1. Au9In4 in which Ag and Ga respectively replace 14 of 36 Au and 3 of 16 In atoms: r2SCAN (remark: it fails the test of stability) (V_compound − V_elements)/V_elements -5.57 %, formation enthalpy -0.157 eV/atom, energy above competing phases 0.0027 eV/atom
2. Ni5Sb2 in which Fe and Sn respectively replace 4 of 20 Ni and 2 of 8 Sb atoms: r2SCAN (remark: it fails the test of stability) (V_compound − V_elements)/V_elements -17.29 %, formation enthalpy -0.0746 eV/atom, energy above competing phases 0.1288 eV/atom
3. Pd3In7 in which gold replaces 1 of 6 palladium atoms: r2SCAN (V_compound − V_elements)/V_elements -5.73 %, formation enthalpy -0.425 eV/atom, energy above competing phases 0.0087 eV/atom
4. Au10In3 in which Fe and Sb respectively replace 4 of 20 Au and 2 of 6 In atoms: r2SCAN (remark: it fails the test of stability) (V_compound − V_elements)/V_elements -5.63 %, formation enthalpy -0.0148 eV/atom, energy above competing phases 0.080 eV/atom
5. Pd13Pb9 in which Au and Ga respectively replace 5 of 26 Pd and 5 of 18 Pb atoms: r2SCAN (remark: it fails the test of stability) (V_compound − V_elements)/V_elements -8.28 %, formation enthalpy -0.3090 eV/atom, energy above competing phases 0.0569 eV/atom
6. Au5Sn in which Pd and Ga respectively replace 6 of 20 Au and 2 of 4 Sn atoms: r2SCAN (V_compound − V_elements)/V_elements -4.30 %, formation enthalpy -0.1880 eV/atom, energy above competing phases 0.0714 eV/atom
7. Cu9Al4 with Ni on 7 of 36 Cu sites and Ga on 8 of 16 Al sites: r2SCAN (V_compound − V_elements)/V_elements -7.91 %, formation enthalpy -0.2300 eV/atom, energy above competing phases 0.0265 eV/atom
8. Cu9Al4 in which nickel replaces 12 of 36 copper atoms: r2SCAN (remark: it fails the test of stability) (V_compound − V_elements)/V_elements -5.07 %, formation enthalpy -0.322 eV/atom, energy above competing phases 0.052 eV/atom
9. Pd8Al21 in which gallium replaces 21 of 42 aluminum atoms: r2SCAN (remark: it fails the test of stability) (V_compound − V_elements)/V_elements -6.35 %, formation enthalpy -0.467 eV/atom, energy above competing phases 0.075 eV/atom
10. Cu10Sb3(s): r2SCAN (V_compound − V_elements)/V_elements -11.7 %, formation enthalpy 108.0 kJ/mol, energy above competing phases 108 kJ/mol, Young's modulus E 92.3 GPa, bulk elastic modulus 114 GPa, shear modulus of elasticity 34 GPa
11. AgIn(s): r2SCAN (V_compound − V_elements)/V_elements -4.88 %, formation enthalpy 9.76 kJ/mol, energy above competing phases 19.4 kJ/mol
12. Ni3Al with Fe on 7 of 15 Ni sites and Sn on 2 of 5 Al sites: r2SCAN (remark: it fails the test of stability) (V_compound − V_elements)/V_elements -8.92 %, formation enthalpy -0.1754 eV/atom, energy above competing phases 0.1150 eV/atom
13. Ni5Al3 with Zn on 1 of 9 Al sites: r2SCAN (V_compound − V_elements)/V_elements -9.35 %, formation enthalpy -0.527 eV/atom, energy above competing phases -0.0042 eV/atom
14. Ni3Al in which Au and In respectively replace 2 of 15 Ni and 1 of 5 Al atoms: r2SCAN (remark: it fails the test of stability) (V_compound − V_elements)/V_elements -8.03 %, formation enthalpy -0.3026 eV/atom, energy above competing phases 0.0646 eV/atom
15. NiBi2(s): r2SCAN (V_compound − V_elements)/V_elements -14.1 %, formation enthalpy 6.12 kJ/mol, energy above competing phases 6.0 kJ/mol, Young's modulus E 49.9 GPa, bulk elastic modulus 43 GPa, shear modulus of elasticity 19 GPa
16. AuSn2 in which lead replaces 8 of 16 tin atoms: r2SCAN (V_compound − V_elements)/V_elements 3.99 %, formation enthalpy -0.0950 eV/atom, energy above competing phases 0.033 eV/atom